First-principles data

| Formula | Space group | System | Theory | Remark | Result |
|---|---|---|---|---|---|
| Ag3O | P-31m | - | r2SCAN with spin–orbit coupling | The undoped crystal's own electrons and holes change the coefficient by 10 μV/K or more up to 10²¹ per cm³ at 300 K, up to 10²¹ at 600 K and up to 10²¹ at 900 K, and the second set's often at heavier doping and lower temperature too. Those values, of which some even have their sign reversed, hang on the overlap, and on giving electrons and holes the same relaxation time. r2SCAN can close a real gap. HSE06 gives these bands no gap | thermopower of the undoped material at 300 K assuming DOS-proportional scattering -38 μV K⁻¹; thermopower of the undoped material at 600 K assuming DOS-proportional scattering -75 μV K⁻¹; thermopower of the undoped material at 900 K assuming DOS-proportional scattering -86 μV K⁻¹ |
| Ca2Gd2O5 | Cmcm, No. 63 | - | DFT-r2SCAN | - | heat of formation -3.44 eV per atom |
| NaTl2PS4 | I-42m | - | r2SCAN+rVV10 | - | nearest-neighbour bond length d(P–S) 2.06 Å; nearest-neighbour bond length d(Na–S) 2.75 Å; nearest-neighbour bond length d(Tl–S) 3.13 Å |
| Ho2SiO4S | Pbcm, No. 57 | 300 K | DFT-r2SCAN | - | size of cubic forces relative to harmonic forces in per cent for classical thermal motion 14; percentage of the inverse lifetime of heat-carrying phonons due to four-phonon collisions 4; coherence contribution to lattice thermal conductivity in percent 9 |
| CoPdPtAu | P4mm, No. 99 | - | DFT-r2SCAN | - | average volume per atom 14.9 Å³/atom |
| Mn5Fe3 | R32, No. 155 | - | DFT-r2SCAN | doubtful | electronic density of states near the Fermi level (within about 0.4 eV) 0.742 states/eV per atom; spin polarisation of the electronic states near the Fermi level -19.10 %; frequency of the highest optical mode at Γ in the computed cell 365.7 cm-1; maximum site-projected spin moment 3.592 μ_B |
| SrPdH4 | Immm, No. 71 | - | DFT-PBEsol | - | frequency of the highest optical mode at Γ in the computed cell 1922 cm-1 |
| LiTiF4 | Cmmm, No. 65 | - | r2SCAN+U shifted to the HSE06 gap | - | refractive index along the a axis at 589 nm 1.58; refractive index along the b axis at 589 nm 1.48; refractive index n in the crystallographic c direction at λ = 589 nm 1.53 |
| ScInSe3 | Cmc21, No. 36 | - | AMSET without the carriers' screening of phonons (r2SCAN's bands fitted to HSE06's, with spin-orbit coupling) | - | AMSET electron drift mobility at T = 900 K 8 cm²/Vs; (S²σ)_max (n-type, T = 900 K, AMSET) 12.8 μW/(cm K²); n-type Seebeck coefficient S (10¹⁹ cm⁻³, 900 K, AMSET) -494 μV K⁻¹; zT_max (n-type, 900 K, assumed κ_lat) 0.83; electron drift mobility along the second-best axis at T = 900 K from AMSET 5 cm²/Vs; polar optical phonon scattering rate of electrons in the pure crystal at 900 K 292.6 per ps |
| KHSeO3 | P-1, No. 2 | - | GW (G0W0 from r2SCAN) | - | computed band gap Eg 7.36 eV |
| Ba3Zr2TiO9 | P-3m1 | electrons | HSE06 with spin–orbit coupling | - | S at carrier concentration 1e+18 cm⁻³ and T = 300 K -581 μV K⁻¹; S at carrier concentration 1e+19 cm⁻³ and T = 300 K -385 μV K⁻¹; S at carrier concentration 1e+20 cm⁻³ and T = 300 K -201 μV K⁻¹; S at carrier concentration 1e+21 cm⁻³ and T = 300 K -74 μV K⁻¹ |
| Hf4AlSi4 | C2/m | - | DFT-r2SCAN | - | Re(ε) at 633 nm 2.5; Im(ε) at 633 nm 20 |
| m-HfO2 | - | F_i-La_Hf pair | DFT-HSE06 | the host may rearrange around La_Hf–F_i(0); the host may rearrange around F_i(0); F_i can rearrange into a lower defect | E_bind for La_Hf^0 + F_i^0 ⇌ (La_Hf–F_i)^0 (positive = bound) 2.40 eV |
| cubic yttrium nitride (100)/orthorhombic GeAsSe(001) junction | - | - | r2SCAN+rVV10 with HSE06 band edges | - | valence-band edge of YN above that of GeAsSe 1.13 eV; conduction-band edge of YN above that of GeAsSe -0.08 eV |
| Ca2IrTaO6 | P21/c, No. 14 | - | DFT-PBEsol | - | heat of formation -2.50 eV per atom |
| La2Zn2Al3 | C2/m, No. 12 | - | DFT-r2SCAN | - | Zn quadrupolar coupling constant CQ (absolute value) 8.36 MHz; highest ν_NQR(Zn) 2.25 MHz |